Task: estimate the SCAN+rVV10 result for Si₅C [P3m1] (at 2 GPa).
Answer: volume 16.3 Å3/atom